Bi3TeCl7 (P3m1) by HSE06+D3 -> net spin moment 0.0 μB per atom
TlBi2InTe4 (R-3m) by r2SCAN+rVV10 -> net spin moment 0.0 μB per atom
NaHf2N3 (Cmcm) by HSE06 -> net spin moment 0.0 μB per atom
Ca3AsN (Pnma) by r2SCANh -> net spin moment 0.0 μB per atom
Fr2KScBr6 (Fm-3m) by r2SCAN+rVV10 -> net spin moment 0.0 μB per atom
AuZn2 (Fd-3m) by r²SCAN -> net spin moment 0.0 μB per atom
NaLiPt2 (Imm2) by r²SCAN -> net spin moment 0.0 μB per atom
PClO3 (P21) by vdW-DF3-opt2 -> net spin moment 0.0 μB per atom
MgGeO2(OH)2 (Pm) by r2SCAN+rVV10 -> net spin moment 0.0 μB per atom
SrFe2P2 (I4/mmm) by r2SCAN+rVV10 -> net spin moment 0.0 μB per atom
HgSiSe3 (P21) by r2SCAN+rVV10 -> net spin moment 0.0 μB per atom
MgNi2Ga (Fm-3m) by PBE -> net spin moment 0.0 μB per atom
TiNi3 (R-3m) by r²SCAN -> net spin moment 0.0 μB per atom
Nb2RuB2 (P4/mbm) by r²SCAN -> net spin moment 0.0 μB per atom
thorium nitride iodide (ThNI) (P4/nmm) by r2SCAN+rVV10 -> net spin moment 0.0 μB per atom
magnesium fluoride (MgF2) (I4/m) by HSE06 -> net spin moment 0.0 μB per atom